| compound | space group | functional | minimum wavelength for anomalous GVD in a waveguide [nm] |
|---|---|---|---|
| gamma-BiB3O6 | P2_1/c | MPB, on r²SCAN with the gap of HSE06 | 594 |